First-principles data

At the PET-OMAD-S (machine-learned potential) level, an arsenic dopant on a tellurium site (site 3 of 7) in Cd<sub>5</sub>Hg<sub>2</sub>Te<sub>7</sub> (space group Cm) (1 out of 21) shows a substitution energy of 1.07 eV.
According to r²SCAN+SOC, CaSc2Ni9 (space group R-3m) has a Sc orbital magnetic moment (spin quantization axis along c) of -0.002 μB and a m<sub>orb</sub>(Sc) for M ∥ a of -0.003 μB.